Crystal, Space group, Functional, Cell volume V [Å³], Number of atoms in the cell
LaZn, Pm-3m, DFT (LDA), 49.55, 2